Simulation summary

We ran r2SCAN on V12PdSn3 (Pmmm) and found that its states at Fermi level with spin-orbit coupling is 0.99 per eV per atom.

We ran HSE06 on tetragonal zircon BiVO4 and found that its computed smallest direct gap is 3.731 eV and its hole mass (harmonic mean over directions) is 0.737 m_e.